Calculated properties

## CaCu5-type LaCo5 (P6/mmm, no. 191)
r2SCAN results
unit cell volume: 88.56 Å³
number of atoms in the cell: 6

## BaSr2Ti2VN6 (P21/m)
PBEsol results
conventional cell volume: 346.3 Å³
number of formula units Z: 2

## HgAgO (F-43m, no. 216)
PBEsol results
unit cell volume (Z = 4): 195.7 Å³
volume per atom: 16.31 Å³

## ZrTi4Zn2 (I4/mmm, no. 139)
r2SCAN results
unit cell volume: 240.4 Å³
number of formula units Z: 2

## TeO2 (tellurium dioxide) (P-421m, no. 113)
r²SCAN+D3(BJ) results
remark: doubtful
conventional cell volume (Z = 2): 101.4 Å³

## La5Sn2O12 (C2/m, no. 12)
r2SCAN results
unit cell volume: 603.4 Å³
number of formula units Z: 2
volume per atom: 15.88 Å³

## Hg3ZnSe4 (Amm2, no. 38)
HSE06 results
unit cell volume: 444.8 Å³
number of formula units Z: 2

## A15 tantalum
r2SCAN results
cell volume (8 atoms): 147.9 Å³

## WGa2B2 (Imm2)
MACE-MPA-0 (machine-learned potential) results
volume of the conventional unit cell: 125.4 Å³
number of formula units Z: 2

## KAlSe2 (I-42d)
r2SCAN results
cell volume V: 459.0 Å³
number of formula units Z: 4

## HfGeSiO6 (P2, no. 3)
r2SCAN results
unit cell volume (9 atoms): 161.2 Å³
volume per atom: 17.91 Å³

## Li3In (Fm-3m, no. 225)
SevenNet-l3i5 (machine-learned potential) results
volume of the conventional unit cell: 292.9 Å³
number of formula units Z: 4

## Cs3CoFeO5 (Pm)
r²SCAN+U results
unit-cell volume: 436.0 Å³
number of atoms in the cell: 20
volume per atom: 21.80 Å³

## CuAl3Te5 (P1, no. 1)
r2SCAN results
unit-cell volume: 270.7 Å³
number of atoms in the cell: 9

## InGaBP3 (Cm)
PET-OMAD-S+D3(BJ) (machine-learned potential) results
cell volume: 212.9 Å³
number of formula units Z: 2

## InGa2AlP4 (Pm)
GFN1-xTB (tight binding) results
volume of the unit cell: 183.1 Å³
number of atoms in the cell: 8

## InScSe3 (P63/mmc)
MACE-MPA-0 (machine-learned potential) results
unit cell volume: 273.3 Å³
number of atoms in the cell: 10

## ZrSe (P63/mmc, no. 194)
PBEsol results
cell volume: 77.09 Å³
number of formula units Z: 2
volume per atom: 19.27 Å³

## In2Al8P5Sb5 (Cm, no. 8)
MACE-MPA-0 (machine-learned potential) results
unit-cell volume (40 atoms): 1028 Å³

## In3Al3NP5 (P3m1, no. 156)
rMS-RPBEl results
unit-cell volume (Z = 1): 260.9 Å³

## NbNH (Pmn21, no. 31)
r2SCAN results
conventional cell volume: 56.25 Å³
number of atoms in the cell: 6

## Ir2PtAl3 (P4/mmm, no. 123)
mBEEF results
unit-cell volume (6 atoms): 80.64 Å³

## FeCN2 (iron carbodiimide) (P-6m2, no. 187)
PBEsol results
volume of the unit cell: 77.27 Å³
number of atoms in the cell: 8

## CsRbPtC2 (P3m1)
r2SCAN results
cell volume V: 139.4 Å³
number of atoms in the cell: 5